Calculated properties

| Compound | Space group | Functional | Result |
|---|---|---|---|
| BiBr3 | C2/m | PBE+D3(BJ) | volume of the conventional unit cell (16 atoms) 569.5 Å³ |
| W2NbTaSe8 | P-6m2 | LDA | volume of the conventional unit cell 242.6 Å³; number of formula units Z 1; volume per atom 20.22 Å³ |
| SnCu3 | Immm | AM05 | volume of the conventional unit cell (Z = 2) 110.0 Å³ |
| Na2Ag2USe4 | C2/m | r2SCAN | volume of the conventional unit cell 449.5 Å³; number of atoms in the cell 18 |